At the r2SCAN+rVV10 level, non-crystalline GaSnZnZrOx (Ga:Sn:Zn:Zr = 32:30:21:17) (remark: a learned potential made the glass) shows a S_vib(300 K) of 2.41 k_B per atom and a zero-point energy (ZPE) of 67.4 meV per atom.

At the r2SCAN+rVV10 level, non-crystalline SnAlInOx (Sn:Al:In = 44:35:21) (remark: a learned potential made the glass) shows a S_vib(300 K) of 2.16 k_B per atom and a zero-point energy (ZPE) of 74.4 meV per atom.

According to r2SCAN, amorphous Al75Y13.3Ni11.7 (remark: a learned potential made the glass) has a S_vib(300 K) of 3.37 k_B per atom and a zero-point energy (ZPE) of 40.5 meV per atom.

According to r2SCAN+rVV10, non-crystalline In–Se–S (6 at.% In, 67 at.% Se and 27 at.% S) (remark: a learned potential made the glass) has a S_vib(300 K) of 4.99 k_B per atom and a zero-point energy (ZPE) of 28.7 meV per atom.

At the r2SCAN+rVV10 level, non-crystalline Hf-La-Y-O-N (cation ratio Hf:La:Y = 70:23:7, N/(N+O) = 0.43) (remark: a learned potential made the glass) shows a S_vib(300 K) of 2.72 k_B per atom and a zero-point energy (ZPE) of 62.4 meV per atom.

At the r2SCAN+rVV10 level, non-crystalline hafnium silicon oxide (Si/(Hf+Si) = 0.37) (remark: a learned potential made the glass) shows a S_vib(300 K) of 2.18 k_B per atom and a zero-point energy (ZPE) of 81.0 meV per atom.

At the r2SCAN+rVV10 level, amorphous In91Sn9 oxide (remark: a learned potential made the glass) shows a S_vib(300 K) of 2.68 k_B per atom and a zero-point energy (ZPE) of 60.5 meV per atom.

According to r2SCAN+rVV10, non-crystalline Ag–Sb–Se–S (20 at.% Ag, 23 at.% Sb, 7 at.% Se and 50 at.% S) (remark: a learned potential made the glass) has a S_vib(300 K) of 4.77 k_B per atom and a zero-point energy (ZPE) of 29.6 meV per atom.

At the r2SCAN+rVV10 level, non-crystalline Si–As–Se (38 at.% Si, 29 at.% As and 33 at.% Se) (remark: a learned potential made the glass) shows a S_vib(300 K) of 3.82 k_B per atom and a zero-point energy (ZPE) of 41.0 meV per atom.

At the r2SCAN+rVV10 level, non-crystalline Ge–Si–Te–Se (12 at.% Ge, 15 at.% Si, 38 at.% Te and 35 at.% Se) (remark: a learned potential made the glass) shows a S_vib(300 K) of 5.03 k_B per atom and a zero-point energy (ZPE) of 29.1 meV per atom.

At the r2SCAN+rVV10 level, non-crystalline AlBaOx (Al:Ba = 67:33) (remark: a learned potential made the glass) shows a S_vib(300 K) of 2.36 k_B per atom and a zero-point energy (ZPE) of 76.5 meV per atom.

According to r2SCAN+rVV10, non-crystalline Si-Zr-O-N (cation ratio Si:Zr = 90:10, N/(N+O) = 0.42) (remark: a learned potential made the glass) has a S_vib(300 K) of 1.49 k_B per atom and a zero-point energy (ZPE) of 104 meV per atom.

At the r2SCAN+rVV10 level, amorphous C57B35Si8 at 2.946 g/cm³ (remark: a learned potential made the glass; the glass is under strong stress) shows a S_vib(300 K) of 0.750 k_B per atom and a zero-point energy (ZPE) of 140 meV per atom.

According to r2SCAN+rVV10, amorphous Ti69Bi31 oxide (remark: a learned potential made the glass) has a S_vib(300 K) of 2.48 k_B per atom and a zero-point energy (ZPE) of 67.4 meV per atom.

At the r2SCAN+rVV10 level, amorphous Ge9Se81S10 (remark: a learned potential made the glass) shows a S_vib(300 K) of 5.09 k_B per atom and a zero-point energy (ZPE) of 27.2 meV per atom.

According to r2SCAN+rVV10, non-crystalline TaTiOx (Ta:Ti = 61:39) (remark: a learned potential made the glass) has a S_vib(300 K) of 2.30 k_B per atom and a zero-point energy (ZPE) of 73.1 meV per atom.

According to r2SCAN, a-Mo–Ta–Si (50 at.% Mo, 18 at.% Ta and 32 at.% Si) (remark: a learned potential made the glass) has a S_vib(300 K) of 3.51 k_B per atom and a zero-point energy (ZPE) of 40.0 meV per atom.

According to r2SCAN+rVV10, non-crystalline As–Te–Se (24 at.% As, 37 at.% Te and 39 at.% Se) (remark: a learned potential made the glass) has a S_vib(300 K) of 5.54 k_B per atom and a zero-point energy (ZPE) of 21.9 meV per atom.

According to r2SCAN+rVV10, non-crystalline PbO-Bi2O3-Al2O3-SiO2 (18.3 mol% Bi2O3, 17.8 mol% SiO2 and 9.1 mol% Al2O3, balance PbO) (remark: a learned potential made the glass) has a S_vib(300 K) of 3.26 k_B per atom and a zero-point energy (ZPE) of 60.7 meV per atom.

At the r2SCAN level, a-Co–Si–B (79 at.% Co, 5 at.% Si and 16 at.% B) (remark: a learned potential made the glass) shows a S_vib(300 K) of 3.12 k_B per atom and a zero-point energy (ZPE) of 47.0 meV per atom.

According to r2SCAN+rVV10, non-crystalline TaGaOx (Ta:Ga = 65:35) (remark: a learned potential made the glass) has a S_vib(300 K) of 2.47 k_B per atom and a zero-point energy (ZPE) of 71.8 meV per atom.

According to r2SCAN, amorphous Ni54Ti27Mo19 (remark: a learned potential made the glass) has a S_vib(300 K) of 3.74 k_B per atom and a zero-point energy (ZPE) of 34.6 meV per atom.

According to r2SCAN+rVV10, non-crystalline lanthanum zirconium oxide (Zr/(La+Zr) = 0.17) (remark: a learned potential made the glass) has a S_vib(300 K) of 3.09 k_B per atom and a zero-point energy (ZPE) of 50.6 meV per atom.

At the r2SCAN+rVV10 level, non-crystalline Ge–Si–Sb–S (50 at.% Ge, 6 at.% Si, 14 at.% Sb and 30 at.% S) (remark: a learned potential made the glass) shows a S_vib(300 K) of 4.07 k_B per atom and a zero-point energy (ZPE) of 35.7 meV per atom.